We ran HSE06 on Y3Sb2Se (space group #12) and found that its cell volume is 332.1 Å³ and its number of formula units Z is 2. We ran r²SCAN on Ba2Au3Zn5 (space group Ibam) and found that its cell volume is 897.2 Å³, its number of atoms in the cell is 40 and its volume per atom is 22.43 Å³. We ran r2SCAN+D4 on SbHCl2 (space group #62) and found that its cell volume is 398.4 Å³, its number of formula units Z is 4 and its volume per atom is 24.90 Å³. When V5InC2 (space group #71) is calculated with PBEsol, the cell volume is 188.5 Å³, the number of atoms in the cell is 16 and the volume per atom is 11.78 Å³. When Y4Pt3 (space group I-43d) is calculated with PBEsol, the cell volume (Z = 4) is 641.2 Å³. When YPdZn2Al (space group #44) is calculated with BEEF-vdW, the cell volume is 188.4 Å³, the number of formula units Z is 2 and the volume per atom is 18.84 Å³. We ran PET-MAD-S 1.6 (machine-learned potential) on MgZnO2 (space group P3m1) and found that its cell volume (4 atoms) is 47.15 Å³. When TiVO4 (space group #119) is calculated with PBEsol, the cell volume is 131.4 Å³ and the number of formula units Z is 2. We ran PBEsol on neodymium orthochromite (space group #221) and found that its cell volume (Z = 1) is 54.41 Å³. We ran r²SCAN on delafossite CuRhO2 (space group #166) and found that its cell volume (hexagonal axes, 12 atoms) is 141.2 Å³. We ran PBEsol+SOC on MgZnTe2 (space group #115) and found that its cell volume (4 atoms) is 122.6 Å³. We ran MACE-MPA-0 (machine-learned potential) on L12 MgAg3 and found that its cell volume (Z = 1) is 72.38 Å³ and its volume per atom is 18.09 Å³.